First-principles data

Formula  Space group  Case  Method  Refractive index at 1064 nm, if that lies below the direct gap  Birefringence at 1064 nm, if that lies below the direct gap
GdAu3O6  I41/a  gap: HSE06, wavelength: 1064, thickness: 500  r2SCAN with independent particles and HSE06's gap, at 1064 nm  2.45  0.202